Simulation summary

CuSe2O5 (space group No. 15) (temp. 300 K) was studied in r2SCAN+rVV10, where its κ_L,a equals 1.8 W/(m·K), its lattice thermal conductivity along [010] equals 1.9 W/(m·K) and its phonon thermal conductivity parallel to c equals 2.3 W/(m·K).

Within HSE06, Rb2MgGeTe4 (space group I-42m) is found to have a theoretical energy band gap of 1.60 eV.

Sc11Rh4In9 (space group No. 65) was studied in r2SCAN, where its average atomic basin volume of scandium from Bader analysis equals 12.3 Å^3, its average atomic basin volume of rhodium from Bader analysis equals 24.7 Å^3 and its average atomic basin volume of indium from Bader analysis equals 29.0 Å^3.

Within r2SCAN, YPd3AuB (space group No. 191) is found to have an interband ε_2 at 3 eV of 10 and an interband ε_2 at 5 eV of 6.4.

Within DD-RSH-CAM, a Li-for-Mg substitution (LiMg) in Mg2AsN3 (space group No. 36) (remark: further charges may be stable) is found to have a (0/-) acceptor level above the valence band of 1.52 eV and a (0/-) acceptor level below the conduction band of 3.43 eV.

Cs3CeU2Te6 (space group C2/m) was studied in r2SCAN+rVV10, where its magnetization equals 0.16 T.

Within r2SCAN+U+rVV10, CoTcCl6 (space group No. 12) is found to have a distance between the nearest technetium and chlorine atoms of 2.36 Å and a distance between the nearest cobalt and chlorine atoms of 2.43 Å.

WNi9Sn2 (space group No. 123) was studied in r2SCAN, where its D(E_F) equals 0.91 per eV per atom.

SmPdP (space group No. 194) was studied in r2SCAN, where its number of electrons in occupied 5d states per Sm atom equals 2.0, its centroid of the occupied Sm 5d PDOS (E_F = 0) equals -3.29 eV, its number of electrons in occupied 4d states per Pd atom equals 9.2, its centroid of the occupied Pd 4d PDOS (E_F = 0) equals -3.95 eV, its number of electrons in occupied 3p states per P atom equals 3.9 and its centroid of the occupied P 3p PDOS (E_F = 0) equals -3.75 eV.

Within PBEsol, In4HgSeTe2 (space group No. 10) (under 4 GPa pressure) is found to have a lowest ω_opt(Γ) (< 0 if imaginary) of 25.60 cm^-1.

Within r2SCAN, Co2Ni7 (space group P-31m) is found to have an incompressibility of 223 GPa.

MgB2C2 (space group No. 60) (temperature: 300) was studied in Boltzmann equation in PET-MAD, on a structure that the potential relaxed and DFT didn't, where its coherence (tunnelling) conductivity normalised to total κ_L at 300 K (BTE, MLIP force constants) equals 2.54 %, its MLIP-BTE ratio of four-phonon to total scattering for heat-conducting modes at T = 300 K equals 4.2 %, its mean free path above which phonons carry half of the heat at 300 K (Boltzmann transport, machine-learned potential) equals 16.2 nm, its MLIP lattice thermal conductivity in the a direction at 300 K from the phonon BTE equals 10.86 W/(m·K), its bb component of the lattice thermal conductivity tensor at 300 K (BTE with MLIP force constants) equals 40.27 W/(m·K) and its c-axis κ_lat at 300 K from Boltzmann transport with a machine-learned force field equals 41.77 W/(m·K).

Within r2SCAN+rVV10, C17H16BrClN2Pt (space group No. 2) is found to have a cell volume per atom of 10.8 Å3/atom.

Within HSE06+BSE, SrSbAsO6 (space group P312) (+1.5% shear strain between [1-100] and [0001]) is found to have an electron–hole binding energy of the lowest direct excitonic state of 0.768 eV, a R(589 nm) of 10.31 % and an index of refraction n for 589 nm light of 1.946.

Within r2SCAN, Rb2MoO3(SeO3) (space group No. 62) is found to have a mean on-site interatomic force constant (IFC) for Rb of 37 N/m, a mean on-site interatomic force constant (IFC) for Mo of 810 N/m, a mean on-site interatomic force constant (IFC) for Se of 571 N/m and a mean on-site interatomic force constant (IFC) for O of 241 N/m.

Pb7Ge4Si (space group No. 156) was studied in PET-OMat-S (machine-learned potential), where its enthalpy of formation equals 0.30 eV atom⁻¹.

Within HSE06, N on O's site in anatase TiO2 (space group I41/amd) is found to have a metastable (3+/2+) triple donor level above the valence band of 1.83 eV, a metastable (3+/2+) triple donor level below the conduction band of 1.82 eV, a metastable (2+/+) double donor level above the valence band of 2.68 eV, a metastable (2+/+) double donor level below the conduction band of 0.96 eV, a metastable (+/0) donor level above the valence band of 1.83 eV and a metastable (+/0) donor level below the conduction band of 1.82 eV.

Tl3Sm2TbS6 (space group C2/m) was studied in r2SCAN+rVV10 (remark: 4f levels left out), where its convex hull distance ΔE_hull equals 1 meV atom⁻¹, its mass density equals 6.60 g/cm^3 and its ΔE_f with SOC equals -1.680 eV atom⁻¹.

AuGeS (space group No. 31) was studied in r2SCAN, where its number of electrons in occupied 3p states per S atom equals 4.6 and its centroid of the occupied S 3p PDOS (E_F = 0) equals -3.78 eV.

the Ag2CdSnTe3S(001) surface (space group No. 8) was studied in r2SCAN+rVV10, where its E_surf equals 0.33 J/m^2.

Within LDA, Sc4AsTe3 (space group No. 65) is found to have an electronic DOS in a window of about ±0.4 eV centered on the Fermi energy of 0.611 states/eV per atom.

Ca5SnTe6 (space group No. 12) was studied in r2SCAN+rVV10, where its main component V_zz of the EFG tensor at Sn equals -0.085 ×10²¹ V/m² and its asymmetry parameter η of the Sn EFG tensor equals 0.83.

Within r2SCAN with spin–orbit coupling, α-MnCl2·4H2O is found to have a magneto-crystalline anisotropy energy density K_MCA of 0.040 MJ/m³ and a magnetocrystalline anisotropy energy of 0.038 meV per magnetic atom.

Ag3Sn (001) on a ZrSiO4 (110) substrate was studied in r2SCAN+rVV10 (remark: this method failed a lab check: work of separation), where its interfacial work of separation equals 0.504 J/m^2.

Within r2SCAN+rVV10, 1L-MoSeS/1L-SbI3 is found to have a binding energy per unit area of 12.6 meV/Å², a van der Waals gap of 3.56 Å and an interfacial dipole of 0.0863 eV.

Within r2SCAN, ZrCrB4 (space group No. 55) (remark: metallic, and in good metals electrons carry most of the heat) is found to have a Pugh ratio (K/G) of 1.12, a compressional wave velocity of 9.75 km s⁻¹, a sound velocity v_T (shear mode) of 6.23 km s⁻¹, a mean sound velocity v_m of 6.84 km s⁻¹, a characteristic Debye temperature Θ of 978 K and a minimum lattice contribution to the thermal conductivity of 2.8 W/(m·K).

Within r2SCAN, La2WO6 (space group Pmn21) is found to have an electron effective mass of 1.80 mₑ.

Mg3In6Ga2 (space group No. 139) was studied in r2SCAN, where its enthalpy of formation equals -0.03 eV atom⁻¹.

Within r2SCAN+rVV10 with HSE06 band edges, H in an interstitial position (H_i) in Ba3InSe4Br (space group No. 140) (growth conditions most conducive to defect formation) is found to have a formation energy with the Fermi level at midgap of 1.61 eV.

Hf2Si3C5 (space group No. 119) was studied in MACE-MPA-0 (machine-learned potential), where its lowest ω_opt(Γ) (< 0 if imaginary) equals 56.22 cm^-1.

Cu12Ge3Si (space group P4/mmm) was studied in r2SCAN, where its minimum Cu–Cu interatomic distance equals 2.53 Å, its distance between the nearest copper and silicon atoms equals 2.53 Å and its distance between the nearest copper and germanium atoms equals 2.58 Å.

Within a dielectric-dependent hybrid with spin–orbit coupling, KTaO3/YSc0.5In0.5O3 on SrTiO3(001) (remark: this method failed a lab check: barrier for electrons) is found to have an electron barrier from KTaO3 into YSc0.5In0.5O3 of 2.83 eV.